DFT results

In experiments on GeO2 (P3121), the formation enthalpy is -132.2 kcal/mol (hexagonal, 298 K). At the DFT-r2SCAN level, α-quartz GeO2 (P3121) shows a ΔH_f of -1.74 eV atom⁻¹.

At the r²SCAN+U level, trirutile Cr2MoO6 shows a calculated band gap of 1.14 eV.

At the r²SCAN with HSE06 band edges level, a Sn interstitial (Sn_{i}) in rutile SnO2 (P42/mnm, no. 136) (remark: further charges may be stable) shows a (4+/3+) level relative to the valence band maximum of 2.47 eV, a (4+/3+) level's depth below the conduction band minimum of 0.37 eV, a (3+/2+) level relative to the valence band maximum of 2.70 eV, a (2+/+) level's depth below the conduction band minimum of 0.10 eV and a (+/0) level's depth below the conduction band minimum of 0.02 eV.

At the DFT-r2SCAN level, CoNi4Al5 (P4/mmm) shows a modulus of rigidity of 93.2 GPa, an elastic modulus (E) of 238 GPa, a Poisson coefficient of 0.28, a theoretical density of 6.10 g/cm³, an inverse volume compressibility of 177 GPa and a universal elastic anisotropy index of 1.3.